{"compound": "Ni7SbAs2", "space_group": "I4/mmm", "method": "r²SCAN", "reflectance at a wavelength of 450 nm [%]": 39, "reflectance at a wavelength of 550 nm [%]": 54, "reflectance at a wavelength of 633 nm [%]": 57, "reflectance at a wavelength of 650 nm [%]": 57}
{"compound": "Cd3Zn2SeTe4", "space_group": "R3m", "method": "PET-MAD-S 1.6 (machine-learned potential)", "wavenumber of the lowest-lying optical phonon at the Brillouin zone centre (negative if imaginary) [cm-1]": 23.90}
{"compound": "Li₃Mg₂RhO₆", "space_group": "#12", "method": "r²SCAN", "magnetic moment [μB/atom]": 0.00}
{"compound": "Zr₄GeP₂", "space_group": "#11", "system": "Zr_Ge⁰ defect, simulation box of 28 atoms", "method": "PBEsol", "density of states N(E) averaged over approximately E_F ± 0.4 eV [states/eV per atom]": 0.577}